anisotropic Eliashberg theory in r2SCAN gives D03 LaMg3 a superconducting temperature by anisotropic Eliashberg theory in r2SCAN of 0.0 K.
anisotropic Eliashberg theory in r2SCAN gives Ba4PtTe (space group R-3m) a superconducting temperature by anisotropic Eliashberg theory in r2SCAN of 0.0 K.